Ba2HfZrO6 (space group P4/mmm) by DFT-r2SCAN -> cell volume 147.2 Å³, number of formula units Z 1
W2Mo5 (space group C2/m) by EAM (force field) -> cell volume 220.8 Å³, number of atoms in the cell 14, volume per atom 15.77 Å³
PbSnPAs (space group #160) by DFT (LDA) -> cell volume (hexagonal axes) 339.6 Å³, number of formula units Z 3
face-centered tetragonal indium by DFT-PBEsol -> cell volume 51.19 Å³, number of atoms in the cell 2
HfZr3O8 (space group #115) by revPBE -> cell volume 140.7 Å³, number of formula units Z 1
tungsten trisulfide (space group #113) by DFT (LDA) -> cell volume (Z = 4) 454.5 Å³
Ga9Al7O24 (space group #6) by DFT-r2SCAN -> cell volume 396.8 Å³, number of formula units Z 1, volume per atom 9.920 Å³
Li3VS4 (space group #121) by DFT-r2SCAN -> cell volume (Z = 2) 329.0 Å³
LiHgPS4 (space group #82) by DFT-PBEsol -> cell volume (Z = 2) 324.5 Å³
ScAsS3 (space group #148) by vdW-DF-cx -> cell volume (hexagonal axes) 627.9 Å³, number of atoms in the cell 30, volume per atom 20.93 Å³
MgMn5SSe5 (space group #8) by DFT-PBEsol (remark: not the ground state) -> cell volume (24 atoms) 434.0 Å³
BaSrZr2O6 (space group #38) by PBE+U -> cell volume 295.3 Å³, number of atoms in the cell 20, volume per atom 14.77 Å³
Ta4VRu3 (space group #123) by DFT-r2SCAN -> cell volume (8 atoms) 124.6 Å³
MoV2S6 (space group #148) by DFT (LDA) -> cell volume (hexagonal axes, 27 atoms) 429.3 Å³
Y6NbO12 (space group R-3) by HISS -> cell volume (hexagonal axes, Z = 3) 761.5 Å³, volume per atom 13.36 Å³
W3Rh (space group #71) by PET-OMat-S (machine-learned potential) -> cell volume 126.1 Å³, number of atoms in the cell 8, volume per atom 15.77 Å³